Calculated properties

SnGeF$_4$ (space group C222$_1$)
functional: DFT (PBEsol)
conventional cell volume (24 atoms): 400.5 Å³

Ti$_3$Sb (space group I4/mcm)
functional: DFT (PBE)
conventional cell volume: 587.5 Å³
number of formula units Z: 8

NaIn$_2$BiI$_6$ (space group R3)
functional: PET-MAD-S 1.6 (machine-learned potential)
conventional cell volume (hexagonal axes): 1305 Å³
number of formula units Z: 3

BiSb$_3$ (space group R$\bar{3}$m)
functional: r2SCAN+rVV10
conventional cell volume (hexagonal axes, Z = 6): 778.0 Å³
volume per atom: 32.41 Å³

Sn2Ge2As3P (space group C2)
functional: MACE-MPA-0 (machine-learned potential)
conventional cell volume: 415.1 Å³
number of formula units Z: 2

MnRuAl$_2$ (space group Fm$\bar{3}$m)
functional: OFR2
conventional cell volume (16 atoms): 215.0 Å³
volume per atom: 13.44 Å³

LiBeVO4 (space group I212121)
functional: r2SCAN meta-GGA
conventional cell volume (28 atoms): 275.2 Å³

PdNi2Ge2Si (space group P4mm)
functional: r2SCAN meta-GGA
conventional cell volume (6 atoms): 83.55 Å³

HfZr$_3$O$_8$ (space group R$\bar{3}$m)
functional: MACE-MPA-0 (machine-learned potential)
conventional cell volume (hexagonal axes, 36 atoms): 406.8 Å³

Ag$_2$BrCl (space group P3m1)
functional: HSE06 hybrid DFT
conventional cell volume: 118.0 Å³
number of atoms in the cell: 4

YHfTi2N4 (space group P2/m)
functional: r2SCAN meta-GGA
conventional cell volume: 89.30 Å³
number of atoms in the cell: 8

TlAlPo$_2$ (space group I4/mcm)
functional: r2SCAN meta-GGA
conventional cell volume (16 atoms): 543.5 Å³